Simulation summary

monoclinic Al<sub>2</sub>O<sub>3</sub>(100) on tetragonal RuO<sub>2</sub>(101)
functional: r2SCAN+rVV10
remark: an idealized interface; this method failed its lab check
inverse interfacial capacitance density at fixed ionic positions: 2.1 m²/F
added EOT (electronic response only): 0.7 Å